Formula & Space group & Theory & L* (CIELAB colour) & CIELAB a* & b* & C* (CIELAB color) \\
\hline
AlCoPtSc & F-43m, #216 & r2SCAN meta-GGA & 74 & -3 & 3 & 4 \\
AgGaZn$_{4}$ & C2/m, #12 & r2SCAN meta-GGA & 91 & 0.00 & 0.00 & 1 \\